Simulation summary

At the r2SCAN+U level, O3SbV [Pnma] shows a cell volume of 235.8 Å³ and a number of formula units Z of 4.
According to r2SCAN meta-GGA, Pd2Sc3Si3 [Cmcm] has a cell volume (Z = 4) of 545.0 Å³.
According to rSCAN, C6Li [P6/mmm] has a cell volume (Z = 1) of 58.33 Å³.
According to PET-OMat-S (machine-learned potential), Si-I has a cell volume (8 atoms) of 163.4 Å³.
At the r2SCAN meta-GGA level, In4GaSn [P4/mmm] shows a cell volume (6 atoms) of 151.4 Å³.
According to GGA-PBEsol, Ru4Sn6Y [I-42m] has a cell volume (Z = 2) of 454.3 Å³.
At the r2SCAN+rVV10 level, AlGaN22P12 [Pm] shows a cell volume of 354.2 Å³, a number of formula units Z of 1 and a volume per atom of 9.840 Å³.
According to GGA-PBEsol, PdSnSr [P-62m] has a cell volume (Z = 3) of 213.3 Å³ and a volume per atom of 23.70 Å³.
At the r2SCAN meta-GGA level, Ir4Ni [R-3m] shows a cell volume (hexagonal axes) of 203.6 Å³ and a number of atoms in the cell of 15.
At the r2SCAN meta-GGA level, AgKO [I4/mmm] shows a cell volume (24 atoms) of 527.0 Å³.
At the r2SCAN meta-GGA level, CaGa2H2Yb2 [I4/mmm] shows a cell volume of 257.3 Å³ and a number of formula units Z of 2.
According to r2SCAN+D3(BJ), Pt2SeSTe2 [P3m1] has a cell volume of 130.0 Å³ and a number of atoms in the cell of 6.
According to r2SCAN meta-GGA, tetragonal KN3 has a cell volume of 261.1 Å³ and a number of formula units Z of 4.
At the HSE06+D3 level, NaCuCdGeS4 [I-4] shows a cell volume (Z = 2) of 342.4 Å³ and a volume per atom of 21.40 Å³.
At the GGA-PBEsol level, alpha′-CoFe shows a cell volume (Z = 1) of 22.02 Å³.
At the r2SCAN meta-GGA level, Ir7Ru6U4 [C2/m] shows a cell volume of 543.7 Å³, a number of atoms in the cell of 34 and a volume per atom of 15.99 Å³.